With r2SCAN, we obtain for the Mg-Nb-In compound Mg₂NbIn₄ (I4/mmm) a DOS at EF of 0.46 per eV per atom.